Task: estimate the DFT (r2SCAN) result for YWO4Br in C2/m.
Answer: total magnetic moment per formula unit 0.00 μB